## (110)-oriented Mn2FeGe surface (space group No. 216)
DFT (r2SCAN) results
remark: on (110), N next to Mn, H to Fe and Mn
final-state energy for NH3 dissociation onto adjacent sites (r2SCAN): -1.43 eV

## (120)-oriented La4Sn2NF surface (space group No. 31)
DFT (r2SCAN) results
remark: on (120), N next to La, H to N
final-state energy for NH3 dissociation onto adjacent sites (r2SCAN): -1.10 eV